Simulation summary

When KMgSb (space group P4/nmm, tetragonal) is calculated with DFT-PBE, the conventional cell volume (Z = 2) is 197.7 Å³ and the volume per atom is 32.95 Å³.

When LiOsO3 (lithium osmate) (space group R-3c, rhombohedral) is calculated with DFT-r2SCAN, the conventional cell volume (hexagonal axes) is 296.1 Å³ and the number of atoms in the cell is 30.